Calculated properties

- cubic Sc2O3 (space group Ia-3): MACE-MPA-0 (machine-learned potential) conventional cell volume (80 atoms) 975.1 Å³
- ilmenite-type MgSiO3: PET-MAD-S 1.6 (machine-learned potential) conventional cell volume (hexagonal axes) 262.8 Å³, number of atoms in the cell 30
- Au3AgBi2In2 (space group Fmmm): PET-MAD-S 1.6 (machine-learned potential) (remark: doubtful: it relaxed to a cell whose proportions differ from the given one's by over 8%) conventional cell volume (Z = 8) 1459 Å³
- NbRhCuIn (space group F-43m): r2SCAN+rVV10 conventional cell volume 250.1 Å³, number of atoms in the cell 16